Simulation summary

HSE06+SOC run on Sr4Sn4O11 (P1), holes finished: highest power factor normalised by the relaxation time at 300 K = 6.7 ×10¹⁰ W/(m K² s), highest power factor normalised by the relaxation time at 600 K = 13 ×10¹⁰ W/(m K² s), highest power factor normalised by the relaxation time at 900 K = 19 ×10¹⁰ W/(m K² s)
r²SCAN+SOC run on BiSb3Te6 (R-3m), holes (remark: The undoped crystal's own electrons and holes change the coefficient by 10 μV/K or more up to 10¹⁸ per cm³ at 300 K, up to 10¹⁹ at 600 K and up to 10²⁰ at 900 K, and the second set's often at heavier doping and lower temperature too. Those values hang on the gap, and on giving electrons and holes the same relaxation time. r2SCAN usually makes a gap too narrow. HSE06 gives these bands a gap of 0.14 eV) finished: highest power factor normalised by the relaxation time at 300 K = 23 ×10¹⁰ W/(m K² s), highest power factor normalised by the relaxation time at 600 K = 40 ×10¹⁰ W/(m K² s), highest power factor normalised by the relaxation time at 900 K = 50 ×10¹⁰ W/(m K² s)
HSE06+SOC run on orthorhombic Ga1 P3 Sr3 (Cmce), mobile holes (h⁺) finished: highest power factor normalised by the relaxation time at 300 K with a Seebeck coefficient of magnitude no less than 100 microvolts per K = 7.5 ×10¹⁰ W/(m K² s)
HSE06+SOC run on monoclinic MgH4C4O6 (C2/c), mobile holes (h⁺) (remark: The holes are so heavy that they may hop rather than move in bands, which the calculation assumes) finished: highest power factor normalised by the relaxation time at 300 K = 8.0 ×10¹⁰ W/(m K² s), highest power factor normalised by the relaxation time at 600 K = 8.4 ×10¹⁰ W/(m K² s), highest power factor normalised by the relaxation time at 900 K = 7.3 ×10¹⁰ W/(m K² s)
HSE06+SOC run on orthorhombic As2 Ca1 Sr1 Zn1 (Cmc21), mobile holes (h⁺) finished: highest power factor normalised by the relaxation time at 300 K with a Seebeck coefficient of magnitude no less than 100 microvolts per K = 4.0 ×10¹⁰ W/(m K² s)
r²SCAN+SOC run on BaCdGe (P63/mmc), holes (remark: The undoped crystal's own electrons and holes change the coefficient by 10 μV/K or more up to 10²⁰ per cm³ at 300 K, up to 10²⁰ at 600 K and up to 10²⁰ at 900 K, and the second set's often at heavier doping and lower temperature too. Those values, of which some even have their sign reversed, hang on the overlap, and on giving electrons and holes the same relaxation time. r2SCAN can close a real gap. HSE06 gives these bands no gap) finished: highest power factor normalised by the relaxation time at 300 K = 2.1 ×10¹⁰ W/(m K² s), highest power factor normalised by the relaxation time at 600 K = 6.0 ×10¹⁰ W/(m K² s), highest power factor normalised by the relaxation time at 900 K = 16 ×10¹⁰ W/(m K² s)
HSE06+SOC run on KCuS (Pnma), holes finished: highest power factor normalised by the relaxation time at 300 K = 33 ×10¹⁰ W/(m K² s), highest power factor normalised by the relaxation time at 600 K = 45 ×10¹⁰ W/(m K² s), highest power factor normalised by the relaxation time at 900 K = 51 ×10¹⁰ W/(m K² s)
r²SCAN+SOC run on triclinic Ag2 Ba1 S3 Se1 Sn1 (P1), n-type conduction (remark: The undoped crystal's own electrons and holes change the coefficient by 10 μV/K or more up to 10¹⁸ per cm³ at 900 K, and the second set's often at heavier doping and lower temperature too. Those values hang on the gap, and on giving electrons and holes the same relaxation time. r2SCAN usually makes a gap too narrow. HSE06 gives these bands a gap of 1.21 eV) finished: highest power factor normalised by the relaxation time at 600 K with a Seebeck coefficient of magnitude no less than 100 microvolts per K = 6.1 ×10¹⁰ W/(m K² s)